Task: estimate the r2SCAN+rVV10 result for orthorhombic KNa3Br4 (Cmmm, no. 65).
Answer: cell volume V (16 atoms) 448.0 Å³

Task: estimate the r2SCAN result for Mo2GaC MAX phase (P63/mmc).
Answer: cell volume V 105.9 Å³ and number of formula units Z 2